Calculated properties

With r²SCAN with HSE06 band edges, we obtain for SrSi on Si(001), with segregated Te (remark: this method failed its lab check) a barrier height ΦBn of 0.22 eV and a barrier height ΦBp of 0.89 eV.
With r²SCAN+rVV10 with HSE06 band edges, we obtain for cubic AcH₂ (110)/cubic GaSb (110) (remark: this method failed a lab check: a barrier's change between two metals on one substrate) a barrier height ΦBn of 0.165 eV and a barrier height ΦBp of 0.449 eV.
Calculations on rhombohedral NiS (02-21)/tetragonal BaSrTi₂O₆ (110) [perovskite (100)] with r²SCAN+rVV10 with HSE06 band edges (remark: this method failed a lab check: a barrier's change between two metals on one substrate) yield a barrier height ΦBn of 0.35 eV and a barrier height ΦBp of 2.95 eV.
Calculations on a Co contact on AlP (001) with r²SCAN with HSE06 band edges (remark: this method failed a lab check: a barrier's change between two contacts on one III–V crystal; this method failed a lab check: a barrier's change between two nitrides or other such compounds on Si or Ge) yield a barrier height ΦBn of 0.71 eV and a barrier height ΦBp of 1.55 eV.
With r²SCAN+rVV10 with HSE06 band edges, we obtain for Al₃Sc (111) on top of β-gallia-structured Al₂O₃ (100) a barrier height ΦBn of 2.69 eV.
Calculations on hexagonal NdGa₂ (10-11)/orthorhombic Cu₂CdGeS₄ (010) with r²SCAN+rVV10 with HSE06 band edges (remark: this method failed a lab check: a barrier's change between two metals on one substrate; 4f levels left out) yield a barrier height ΦBn of 0.602 eV and a barrier height ΦBp of 1.10 eV.
With r²SCAN with HSE06 band edges, we obtain for a Eu contact on InAlP₂ (110) (remark: this method failed a lab check: a barrier's change between two contacts on one III–V crystal; this method failed a lab check: a barrier's change between two nitrides or other such compounds on Si or Ge) a barrier height ΦBn of 0.740 eV and a barrier height ΦBp of 1.49 eV.
Calculations on a Pb contact on O-terminated diamond (111) with r²SCAN with HSE06 band edges (remark: this method failed its lab check) yield a barrier height ΦBn of 4.13 eV and a barrier height ΦBp of 1.17 eV.